Calculated properties

[r²SCAN] Zn3(AsO4)2 (space group P2_1/c): G = 27 GPa, Young modulus = 73 GPa
[GFN1-xTB (tight binding)] In5AlP4As2 (space group P3m1): cell volume per atom = 26 Å3/atom
[r2SCAN+U and HSE06] Mn2GaCrO6 (space group P1): clamped-ion dielectric permittivity ε(∞) = 5.33, ε_0 − ε_∞ = 7.72, index of refraction (n) = 2.31, birefringence magnitude = 0.201, electronic zero-frequency reflectivity R(0) = 0.157, optical polarizability = 14.1 Å³ per formula unit
[r²SCAN] NiRh4 (space group Immm): shortest Rh–Rh distance = 2.56 Å, minimum nickel–rhodium bond distance d_min = 2.62 Å